{"formula": "copper silicide (Cu₃Si)", "sg": "P6₃/mmc", "xc": "r2SCAN meta-GGA", "unit cell volume [Å³]": 93.12, "number of formula units Z": 2}
{"formula": "magnesium cadmium zinc oxide (MgCd₂ZnO₄)", "sg": "Pmm2", "xc": "rev-vdW-DF2", "unit cell volume (8 atoms) [Å³]": 103.6, "volume per atom [Å³]": 12.95}
{"formula": "tetragonal perovskite BaTiO₃", "xc": "GGA-PBE", "unit cell volume [Å³]": 67.14, "number of formula units Z": 1, "volume per atom [Å³]": 13.43}
{"formula": "AlOCl", "sg": "Pca21", "xc": "HSE06+D3", "unit cell volume [Å³]": 218.8, "number of formula units Z": 4}